{"formula": "CaIr4Si3", "sg": "P4/mmm", "xc": "r2SCAN", "cell volume (8 atoms) [Å³]": 127.0, "volume per atom [Å³]": 15.87}
{"formula": "La2YLuO6", "sg": "Pm", "xc": "PBE", "cell volume [Å³]": 153.4, "number of atoms in the cell": 10}
{"formula": "Hf3CN2", "sg": "C2/m", "xc": "r2SCAN", "cell volume (Z = 4) [Å³]": 283.4}
{"formula": "Ca4GeS5", "sg": "I4", "xc": "PBEsol", "cell volume (Z = 2) [Å³]": 440.6, "volume per atom [Å³]": 22.03}
{"formula": "SrCuO2", "sg": "Cmcm", "xc": "r2SCAN+U+rVV10", "cell volume [Å³]": 225.1, "number of formula units Z": 4}
{"formula": "Hg3ZnS3Se", "sg": "Pm", "xc": "Stillinger-Weber (force field)", "cell volume [Å³]": 196.3, "number of formula units Z": 1}
{"formula": "Y3FeAl5", "sg": "P-62m", "xc": "SevenNet-l3i5 (machine-learned potential)", "remark": "not the ground state", "cell volume [Å³]": 183.8, "number of formula units Z": 1}
{"formula": "rhombohedral BaBiO3", "xc": "PET-MAD-S 1.6 (machine-learned potential)", "cell volume (hexagonal axes, Z = 6) [Å³]": 495.6, "volume per atom [Å³]": 16.52}
{"formula": "Ga2AlAs3", "sg": "Imm2", "xc": "PET-OMat-S (machine-learned potential)", "cell volume [Å³]": 284.7, "number of atoms in the cell": 12, "volume per atom [Å³]": 23.72}
{"formula": "SrMgSi", "sg": "Pnma", "xc": "r2SCAN", "cell volume [Å³]": 303.4, "number of atoms in the cell": 12}
{"formula": "HgZnTeS", "sg": "R3m", "xc": "r2SCAN+rVV10", "cell volume (hexagonal axes) [Å³]": 320.5, "number of formula units Z": 3, "volume per atom [Å³]": 26.71}
{"formula": "HfSn2GeO8", "sg": "Cmm2", "xc": "r2SCAN", "cell volume (Z = 2) [Å³]": 276.0}
{"formula": "B2 UBi", "xc": "r2SCAN", "cell volume (Z = 1) [Å³]": 57.20, "volume per atom [Å³]": 28.60}
{"formula": "MgTaAu2", "sg": "P4/mmm", "xc": "MACE-MPA-0 (machine-learned potential)", "cell volume [Å³]": 69.96, "number of formula units Z": 1}
{"formula": "NaPSe4", "sg": "Ama2", "xc": "r2SCAN+rVV10", "cell volume [Å³]": 647.5, "number of formula units Z": 4}
{"formula": "Pb6SeTe5", "sg": "P-3m1", "xc": "r2SCAN", "cell volume [Å³]": 407.6, "number of atoms in the cell": 12, "volume per atom [Å³]": 33.96}
{"formula": "TlMgBr3", "sg": "R-3", "xc": "r2SCAN+rVV10", "cell volume (hexagonal axes) [Å³]": 948.6, "number of formula units Z": 6}
{"formula": "NiAu", "sg": "R-3m", "xc": "AM05", "cell volume (hexagonal axes, 6 atoms) [Å³]": 83.33}
{"formula": "ZnIn2Se4", "sg": "P-42m", "xc": "r2SCAN+D4", "cell volume (Z = 1) [Å³]": 189.0}
{"formula": "FeSnSe3", "sg": "P2_1/m", "xc": "r2SCAN+rVV10", "cell volume [Å³]": 1945, "number of atoms in the cell": 80}
{"formula": "ScIn2N3", "sg": "P-3m1", "xc": "MS2", "cell volume [Å³]": 73.28, "number of atoms in the cell": 6}
{"formula": "Zr6C2N", "sg": "P42/mnm", "xc": "PET-OMAD-S (machine-learned potential)", "cell volume (18 atoms) [Å³]": 293.0}
{"formula": "Ga4Al4As7Sb", "sg": "Pm", "xc": "PET-OMAD-S (machine-learned potential)", "cell volume [Å³]": 375.8, "number of formula units Z": 1}
{"formula": "Al4CN2O", "sg": "I-42m", "xc": "PBEsol", "cell volume (16 atoms) [Å³]": 173.6}
{"formula": "Pd2Cu", "sg": "I4/mmm", "xc": "r2SCAN", "cell volume (Z = 2) [Å³]": 82.92}
{"formula": "LuCN", "sg": "C2/m", "xc": "PBEsol", "cell volume (Z = 4) [Å³]": 152.8, "volume per atom [Å³]": 12.74}
{"formula": "HfCuZn", "sg": "Immm", "xc": "PBEsol", "cell volume [Å³]": 182.5, "number of atoms in the cell": 12}
{"formula": "Th7Rh3", "sg": "P63mc", "xc": "PBEsol", "cell volume (20 atoms) [Å³]": 525.6, "volume per atom [Å³]": 26.28}
{"formula": "K2RhAgH6", "sg": "P-3m1", "xc": "r2SCAN", "cell volume [Å³]": 150.2, "number of atoms in the cell": 10}
{"formula": "In2AlAsSb2", "sg": "F222", "xc": "r2SCAN", "cell volume [Å³]": 591.2, "number of atoms in the cell": 24}
{"formula": "FeIn2Si", "sg": "P6_3/mmc", "xc": "HSE06", "remark": "doubtful: it relaxed to a cell whose proportions differ from the given one's by over 8%", "cell volume [Å³]": 163.4, "number of atoms in the cell": 8}
{"formula": "Ba3MnAmS6", "sg": "R-3c", "xc": "r2SCAN+rVV10", "cell volume (hexagonal axes) [Å³]": 1700, "number of formula units Z": 6, "volume per atom [Å³]": 25.75}